{"compound": "VTiO4", "space_group": "Pmn2_1, orthorhombic", "method": "HSE03", "net magnetic moment [μB/formula unit]": 1.00}
{"compound": "Ga3Y", "space_group": "Pm-3m, cubic", "method": "DFT-LDA", "total magnetic moment per formula unit [μB]": 0.00}
{"compound": "AuNaF2", "space_group": "R-3m, rhombohedral", "method": "HSE", "total magnetic moment [μB per formula unit]": 0.00}
{"compound": "TiTh2CrN6", "space_group": "R3, rhombohedral", "method": "r²SCAN", "total magnetic moment per formula unit [μB]": 0.00}
{"compound": "Mo11Zn5Na6N22", "space_group": "P3m1, trigonal", "method": "GGA-PBEsol", "total spin moment [μB per formula unit]": 0.00}
{"compound": "CdGeP2 (cadmium germanium diphosphide)", "space_group": "Pna2_1, orthorhombic", "method": "r²SCAN", "total spin moment per formula unit [μB]": 0.00}
{"compound": "Ta3Nb2Ru", "space_group": "Imma", "method": "r²SCAN", "magnetic moment per formula unit [μB]": 0.00}
{"compound": "PtNi14V", "space_group": "P4/mmm, tetragonal", "method": "r²SCAN", "total magnetic moment [μB per formula unit]": 7.02}
{"compound": "Al2NaSe3I", "space_group": "Cm, monoclinic", "method": "r2SCAN+rVV10", "net magnetic moment [μB per formula unit]": 0.00}
{"compound": "Ge2As4S9F2", "space_group": "C2/m", "method": "HSE06+D3", "net magnetic moment [μB/formula unit]": 0.00}
{"compound": "BiFeSrBaSe6", "space_group": "F-43m, cubic", "method": "GGA-PBE", "remark": "another spin order may be lower", "net magnetic moment [μB per formula unit]": 3.37}
{"compound": "Rh3YSi2", "space_group": "Cccm, orthorhombic", "method": "r2SCAN+rVV10", "total spin moment [μB per formula unit]": 0.00}
{"compound": "La2Si3O9", "space_group": "C2/c", "method": "HSE", "net moment per formula unit [μB]": 0.00}
{"compound": "CsDy(SO4)2", "space_group": "P-3m1", "method": "r²SCAN", "remark": "4f moments left out", "total spin moment per formula unit [μB]": 0.00}
{"compound": "VIn2ScO6", "space_group": "R3, rhombohedral", "method": "r2SCAN+U", "total magnetic moment [μB per formula unit]": 0.00}
{"compound": "CaSrS2", "space_group": "R-3m, rhombohedral", "method": "HSE", "net magnetic moment [μB per formula unit]": 0.00}
{"compound": "GaGeSe", "space_group": "P-3m1, trigonal", "method": "r2SCAN+rVV10", "total magnetic moment per formula unit [μB]": 0.00}
{"compound": "MoTaSr2O6", "space_group": "P2_1/c, monoclinic", "method": "r2SCAN+U", "net magnetic moment [μB per formula unit]": 0.00}
{"compound": "Au5EuSi3", "space_group": "Cmcm, orthorhombic", "method": "PBE+U", "magnetic moment [μB/formula unit]": 0.00}
{"compound": "1T-hafnium(IV) selenide", "method": "r2SCAN+D3", "net moment per formula unit [μB]": 0.00}
{"compound": "Bi2MnTe4", "space_group": "R-3m, rhombohedral", "method": "vdW-DF-C09", "remark": "other calculations of this phase find no net moment", "magnetic moment per formula unit [μB]": 5.00}
{"compound": "In2Ca3P4", "space_group": "Pnnm, orthorhombic", "method": "r2SCAN+rVV10", "total magnetic moment [μB per formula unit]": 0.00}
{"compound": "Ti2MnFeIr2Al2", "space_group": "P-4m2", "method": "MS0", "net magnetisation per formula unit [μB]": 0.95}
{"compound": "Ba3TiTc2O9", "space_group": "Amm2", "method": "r2SCAN+U", "total spin moment per formula unit [μB]": 0.00}